(111) GaFeMn6N2 surface [Fm-3m] by DFT (r2SCAN) -> surface energy 1.81 J/m2
Sr3Al2Si2 [Immm], (001) surface, ending in Sr over Si by DFT (r2SCAN) -> surface energy 0.45 J/m2
Ti3Al2O [P4132], (111) surface by DFT (r2SCAN) -> surface energy 2.03 J/m2
CaLa2Fe3C6 [Amm2], (100) surface by DFT (r2SCAN) -> surface energy 1.40 J/m2
(11-20) Pd2YSb surface [P6_3/mmc], 11.3 Å thick film by vdW-DF2 (remark: doubtful: it includes the strain energy of another functional's geometry) -> surface energy 0.75 J/m2
(100) GaBi2O5 surface [C2/c], outermost layer O, subsurface Bi by DFT (r2SCAN) -> surface energy 0.59 J/m2
Pd2Al [Pnma], (100) surface, ending in Pd over Pd and Al by DFT (r2SCAN) -> surface energy 1.75 J/m2
BeI2 [I41/acd], (213) surface by r2SCAN+rVV10 -> surface energy 0.22 J/m2
(11-20) Th2Zn17-type Co17Y2 surface by DFT (r2SCAN) -> surface energy 2.17 J/m2
(101) Ti2ZrSb surface [P4_2/mmc] by DFT (r2SCAN) -> surface energy 1.42 J/m2
(331) PtMg2Sc surface [Fm-3m] by DFT (r2SCAN) (remark: perhaps lowered by a distortion) -> surface energy 0.87 J/m2
(010) In3BiSe6 surface [P2_1/m], 8.3 Å thick film by DFT-PBEsol -> surface energy 0.31 J/m2
(110) ordered Ga0.4Al0.6N surface [I4/mmm], 8.2 Å thick film by optPBE-vdW -> surface energy 1.28 J/m2
(001) BiCa2F surface [P2_1/c] by r2SCAN+rVV10 -> surface energy 0.55 J/m2
(100) BiZr8 surface [I4/mmm] by DFT (r2SCAN) -> surface energy 1.55 J/m2
(110) Pd5ZrSc4 surface [P4/mmm], 9.1 Å thick film by MACE-MPA-0 (machine-learned potential) -> surface energy 1.08 J/m2
(110) Ga2Mg4N surface [I4_1/amd], 7.5 Å thick film by HSE12 (remark: doubtful: it includes the strain energy of another functional's geometry) -> surface energy 1.29 J/m2
Sr5Bi2O2 [Ima2], (010) surface by DFT (r2SCAN) -> surface energy 0.62 J/m2
(211) A15 NiV3 surface by DFT (r2SCAN) -> surface energy 2.75 J/m2
(101) ZrHf4C4 surface [I4/m], outermost layer Hf, subsurface C and Hf by DFT (r2SCAN) -> surface energy 2.71 J/m2
(112) PtYSi3 surface [I4mm] by DFT (r2SCAN) -> surface energy 1.04 J/m2
(0001) Rh3Ta surface [P6_3/mmc], 8.8 Å thick film by PET-OMat-S (machine-learned potential) -> surface energy 2.13 J/m2
(010) Nb2CaSe4 surface [Pbcm] by DFT (r2SCAN) (remark: may be polar) -> surface energy 1.04 J/m2
ZrCo6Ge6 [P6/mmm], (11-20) surface, no spin by DFT (r2SCAN) -> surface energy 1.75 J/m2
Bi2TeO6 [Cmce], (130) surface by DFT (r2SCAN) -> surface energy 0.97 J/m2
(331) ZnTe surface [F-43m] by r2SCAN+rVV10 (remark: may be polar) -> surface energy 0.60 J/m2; vs experiment: ZnTe (F-43m): surface energy = 0.56 J/m² ((110) face, fracture energy, fracture experiments)
(111) In2SbSe surface [P4/mmm] by RPBE -> surface energy 0.19 J/m2
(101) WV8 surface [I4/mmm], 11.3 Å thick film by DFT-PBEsol -> surface energy 2.93 J/m2
(110) clathrate-I Au3Ba4Si20 surface, outermost layer half a plane of BaAu, subsurface Si by DFT (r2SCAN) -> surface energy 0.92 J/m2
ScCuGe [P-62m], (20-21) surface by DFT (r2SCAN) -> surface energy 1.52 J/m2
(010) CdAuCs2O surface [P2_1/m], 4.9 Å thick film by hybrid DFT (HSE06) (remark: doubtful: it includes the strain energy of another functional's geometry) -> surface energy 0.16 J/m2
(001) VTiGe surface [I4/mmm], 20.8 Å thick film by DFT (LDA) (remark: doubtful: it includes the strain energy of another functional's geometry) -> surface energy 1.80 J/m2